Simulation summary

r2SCAN + SOC gives trigonal AgZnF6 (space group P-31c, no. 163) an Ag orbital moment for magnetization along [1 0 −0.56] of 0.036 Bohr magnetons, a Zn orbital moment for magnetization along [1 0 −0.56] of 0.000 Bohr magnetons, an Ag orbital magnetic moment (spin quantization axis along [120]) of 0.042 Bohr magnetons and a Zn orbital magnetic moment (spin quantization axis along [120]) of 0.002 Bohr magnetons.
r2SCAN + SOC gives orthorhombic Fr2MnPo2 (space group Ibam, no. 72) a μ_orb of Mn (spins ∥ a) of 0.070 Bohr magnetons and a Mn orbital magnetic moment (spin quantization axis along b) of 0.068 Bohr magnetons.
r2SCAN + SOC predicts that tetragonal Fe2IrGa (space group P4/mmm, no. 123) has an orbital magnetic moment of iridium with spins along c of 0.081 Bohr magnetons and an orbital magnetic moment of gallium with spins along c of 0.003 Bohr magnetons.
r2SCAN + SOC predicts that YMg14Mn (space group P-6m2) has an orbital magnetic moment of yttrium with spins along c of -0.002 Bohr magnetons.